Simulation summary

Within r²SCAN, a (110) slab of Rh8Ir [I4/mmm] is found to have a WF of 5.07 eV.

A (001) slab of La2CuSbS6 [P21/c] (terminated by half a plane of S, with CuSb beneath) was studied in r²SCAN, where its WF equals 5.46 eV.

Within r²SCAN, the (110) surface of MnCoAl [I4mm] is found to have a WF of 4.61 eV.

Within r²SCAN, a (100) film of V5GaAl2 (about 9 Å thick ({110} on the underlying tetragonal axes), with In for the outermost Al) is found to have a WF of 4.49 eV.

Within r2SCAN+D3(BJ)-ATM, a (11-20) slab of BaPdAgZn [R3m] (film 4.5 angstroms in thickness) (remark: doubtful) is found to have a WF of 3.27 eV.

A (010) slab of Sr8Cu3In4N5 [Immm] (Sr4InN2-terminated, with Cu3In2N beneath) was studied in r²SCAN, where its WF equals 2.42 eV.

Within r²SCAN, a (130) slab of Ti3SiC [Cmcm] is found to have a WF of 4.20 eV.

A (0001) slab of NbMn2 Laves phase (terminated by half a plane of Mn, with Nb beneath) was studied in r²SCAN, where its WF equals 3.53 eV.

A (130) slab of Ti4SiN2 [Cmcm] (Si-terminated, with Ti beneath) was studied in r²SCAN, where its WF equals 3.83 eV.

Within r²SCAN, the (111) surface of Sc3GaN [Pm-3m] (ending in N over Sc3Ga) is found to have a WF of 4.63 eV.

The (130) surface of Ti5Rh [Cmcm] was studied in r²SCAN, where its WF equals 3.82 eV.

Within r²SCAN, a (001) slab of Fe3CoAl4 [P4/mmm] (Al-terminated, with Fe, Al and Co beneath) is found to have a WF of 4.33 eV.

A (100) slab of Fe2Ir [C2/m] (film 16.7 angstroms in thickness) was studied in GGA-PBEsol, where its WF equals 4.65 eV.

The (112) surface of La4Ru [I41/amd] was studied in r²SCAN, where its WF equals 2.48 eV.

Within r2SCAN+rVV10, a (311) slab of Zr2CuSi2 [C2/m] is found to have a WF of 3.96 eV.

Within r2SCAN+rVV10, F incorporated on the O sublattice (next to 4 Sn) in a sheet of Sn3CuO4 (substituted fraction x = 1/16) (remark: doubtful) is found to have a WF of 4.45 eV.

Within r²SCAN, a (100) slab of Ag3PbZn2O6 [C2/m] is found to have a WF of 5.84 eV.

Within r²SCAN, a (112) slab of SrMgPt [Pnma] is found to have a WF of 3.10 eV.

Within HSE, a (001) slab of ZrPdGe [Pnma] (film 3.8 angstroms in thickness) is found to have a WF of 3.34 eV.

Within r²SCAN, a (10-2) slab of NaCa2OsO6 [P21/c] is found to have a WF of 3.36 eV.

Within r2SCAN+rVV10, a (110) slab of Y5Sb4S [I4/m] (YSb-terminated, with Sb beneath) is found to have a WF of 3.90 eV.

Within r²SCAN, a (105) slab of Sc3SbTe2 [Immm] is found to have a WF of 3.27 eV.

A (0001) slab of Sr2Rh3Ir [R-3m] (Sr-terminated, with 3 Rh beneath) was studied in r²SCAN, where its WF equals 1.73 eV.

Within r²SCAN, a (010) slab of AgAuS2 [C2/m] (film 5.4 angstroms in thickness) is found to have a WF of 5.43 eV.

A (10-12) slab of ZnTi4N3 [P63/mmc] was studied in r²SCAN, where its WF equals 3.29 eV.

Within r²SCAN, a (111) slab of aluminum is found to have a WF of 4.09 eV. As measured, it has a work function of 4.25 eV (single crystal, (111) face, clean surface).

A (0001) slab of La2MnIr3 [R-3m] (La-terminated, with 3 Ir beneath) was studied in r²SCAN, where its WF equals 1.84 eV.

A (11-20) slab of ScAgGe [P-6m2] (film 4.3 angstroms in thickness) was studied in r2SCAN+SOC, where its WF equals 4.17 eV.

A (100) slab of CaIrZn2 [Cmcm] (CaIrZn2-terminated, with CaIrZn2 beneath) was studied in r²SCAN, where its WF equals 3.63 eV.

The (100) surface of PrMnB4 [Pbam] (ending in B (out of PrMnB) over B, PrMn (out of PrMnB) and B) was studied in r²SCAN, where its WF equals 3.95 eV.

A (116) slab of Ca2Pt7InP3 [I-4m2] was studied in r²SCAN, where its WF equals 4.38 eV.

Within r²SCAN, the (0001) surface of NaHf2NS2 [P-3m1] is found to have a WF of 2.29 eV.